Compound	Space group	Theory	Remark	E_f [eV per atom]	experimental value
R-niobium(V) oxide	C2/m	HSE06	-	-2.75	Nb2O5 (phase not stated): formation enthalpy = -1940 kJ/mol, or -2.87 eV/atom (298 K)
Pb4SO3	Pm	rVV10	-	-0.95	-
FePd6Te	P4/mmm	r2SCAN	-	-0.16	-
PmCu2BS4	Ama2	r2SCAN	-	-0.99	-
SrPtZn	P-6m2	r2SCAN	-	-0.77	-
Tl2Ag2PuSe4	C2/m	r2SCAN+rVV10	-	-0.78	-
Sr4PbSe5	I4/m	r2SCAN+rVV10	-	-2.04	-
Sr5Ga4	C2/m	r2SCAN	-	-0.41	-
Y2ScAlO6	R-3	TPSS	doubtful: it includes the strain energy of another functional's geometry	-3.49	-
Ca3NbO6	R-3	r2SCAN	-	-2.98	-
CuAl3As2Se2	P-4m2	r2SCAN+D3(BJ)-ATM	-	-0.66	-
ZnIn8Bi2	Immm	r2SCAN	-	0.04	-
Y3Sc3CoIn2	P-62m	r2SCAN	-	-0.37	-
SrMgPt2Sn	I-4m2	PBEsol	-	-0.79	-
Ca2Pb4Se3S3	P2/m	PBEsol	-	-1.05	-
InSb3STe5	Pm	LDA	doubtful: it includes the strain energy of another functional's geometry	-0.16	-
KCu2HfBr8	P-1	r2SCAN+rVV10	-	-1.14	-
Au2RhIn	P4/mmm	r2SCAN	-	-0.24	-
Sc4CoZn3	P4/mmm	r2SCAN	-	-0.39	-
Fr3P2Cl9	P-3m1	r2SCAN+rVV10	-	-1.48	-
Sc6MnNi	P-4	r2SCAN	-	-0.07	-
Ca5Sn2P6	Pbam	r2SCAN	-	-1.00	-
LaHgO6I	P312	MS1	-	-1.32	-
YMgPt	Pnma	r2SCAN	-	-1.02	-
Nb2Co3Al	P4/mmm	TM	-	-0.25	-
PtAs	P63/mmc	HSE06	-	-0.34	-
BaAgCuPb2	P4/nmm	r2SCAN	-	-0.30	-
Ta9C2N7	R-3m	r2SCAN	-	-1.17	-
wolframite-type gallium niobate	-	vdW-DF2	-	-2.61	-
NdCr2B6	Immm	r2SCAN	-	-0.52	-
TiGeN2O	Cc	OFR2	-	-1.28	-
LiZrPt2	P4/mmm	PBEsol	-	-0.87	-